{"compound": "PaTe2At2", "space_group": "C2/m", "method": "r2SCAN+rVV10", "absolute value of the spin moment μ_S at the Pa site (SOC included) [μ_B]": 0.81}
{"compound": "Ag4GaAl2", "space_group": "No. 156", "method": "r2SCAN", "electric field gradient (EFG) V_zz at gallium nuclei [×10²¹ V/m²]": -4.18, "Ga-site field-gradient asymmetry parameter": 0.01, "magnitude of the Ga quadrupole coupling constant [MHz]": 17.3, "highest-frequency Ga NQR line [MHz]": 8.65}
{"compound": "Zr2BCl2", "space_group": "No. 166", "method": "vdW-DF3-opt2", "ρ [g/cm^3]": 4.63, "E_hull (compound itself excluded from the hull) [meV per atom]": -56, "electronic DOS g(E_F) [per eV per atom]": 0.24}
{"compound": "ordered K1.5Na0.5BeF4", "space_group": "No. 164", "method": "r2SCAN", "effective mass of electrons [m₀]": 0.58}
{"compound": "C12H10Br2CdN4S4", "space_group": "No. 18", "method": "r2SCAN+rVV10 shifted to the HSE06 gap", "a-axis refractive index at 589 nm": 1.89, "refractive index n_b at 589 nm": 2.11, "refractive index for 589 nm light polarised parallel to the c-axis": 1.96}
{"compound": "Sc3Zr2Si3", "space_group": "No. 193", "method": "r2SCAN", "(ρλ)_max (worst transport axis) [×10⁻¹⁶ Ω m²]": 22.0}
{"compound": "NbIr8", "space_group": "No. 139", "method": "r2SCAN", "Fermi-level density of states g(E_F) in the presence of SOC [per eV per atom]": 0.79, "cohesive energy with SOC [eV atom⁻¹]": 6.64}
{"compound": "Tl2NiBr6", "space_group": "Fm-3m", "method": "r2SCAN+U+rVV10", "μ_0M [T]": 0.003, "spin polarization of the density of states at the Fermi level [%]": 56}
{"compound": "CaHf15Ge16", "space_group": "Cm", "method": "r2SCAN", "calculated energy band gap [eV]": 0.0}
{"compound": "Nb2MoO8", "space_group": "No. 1", "system": "F substitutional on O, site 1a at 1.0 0.55 0.0, in the growth that favours it most", "method": "r2SCAN with HSE06 band edges", "remark": "further charges may be stable", "formation energy at the VBM for charge state +1 [eV]": -2.46}
{"compound": "Ca2MnAlO6", "space_group": "P21/c", "method": "r2SCAN+U", "average net Bader charge per Ca atom [e]": 1.62, "average net Bader charge per Mn atom [e]": 2.04, "average net Bader charge per Al atom [e]": 2.60, "average net Bader charge per O atom [e]": -1.31}
{"compound": "TiCoSi", "space_group": "No. 189", "system": "Cd substitutional on Co, 1 in 9", "method": "r2SCAN+rVV10", "remark": "doubtful: it includes the strain energy of another functional's geometry", "energy of substitution [eV]": 2.1}
{"compound": "Lu2O3", "space_group": "Ia-3", "method": "HSEsol", "polycrystalline shear modulus G [GPa]": 77.2, "polycrystalline elastic modulus E [GPa]": 201, "isotropic Poisson's ratio": 0.302, "C11 [GPa]": 256, "C12 [GPa]": 125, "C13 [GPa]": 125, "experiment": "shear modulus 69.31 GPa (Mn2O3 type, polycrystal, 293 K, 96% dense, resonance), Young's modulus 178 GPa (ceramic), Poisson's ratio 0.287 (Mn2O3 type, polycrystal, 293 K, 96% dense, resonance)"}
{"compound": "LiGaSi2O6", "space_group": "C2/c", "system": "Nd on Li's site, in the growth that favours it most", "method": "r2SCAN with HSE06 band edges", "remark": "further charges may be stable; The perfect crystal gains by a distortion that a defect or a carrier set off in another calculation, so it is probably unstable at 0 K, and these numbers are for the undistorted form", "formation energy with the Fermi level at midgap [eV]": 0.58}
{"compound": "Ba5Gd8Zn4O21", "space_group": "I4/m", "method": "r2SCAN", "remark": "without LO-TO splitting", "highest optical phonon frequency at Γ [1/cm]": 584}
{"compound": "monoclinic GaTe", "space_group": "No. 12", "method": "r2SCAN+rVV10 with HSE06 band edges", "p-type doping limit above the VBM [eV]": -0.96, "n-type doping limit below the CBM [eV]": 0.05}